TaSn₃S₈ (P-3m1, #164), wavelength: 633, thickness: 200; GGA-PBEsol; redness (a*) 0.00; colour coordinate b* 4; CIELAB chroma 4; solar absorptance α_s (flat surface) 68 %; visible light transmission (VLT) at 200 nm film thickness 0.0 %; width of the hyperbolic energy window 0.28 eV
HgCs₄C₁₆ (P-3m1, #164), wavelength: 633, thickness: 10; GGA-PBEsol; redness (a*) 34; colour coordinate b* 32; CIELAB chroma 47; solar absorptance α_s (flat surface) 56 %; visible light transmission (VLT) at 10 nm film thickness 88 %; width of the hyperbolic energy window 0.00 eV
PtLuSi (P-6m2, #187), wavelength: 633, thickness: 10; GGA-PBEsol; redness (a*) -4; colour coordinate b* 16; CIELAB chroma 16; solar absorptance α_s (flat surface) 43 %; visible light transmission (VLT) at 10 nm film thickness 32 %; width of the hyperbolic energy window 0.00 eV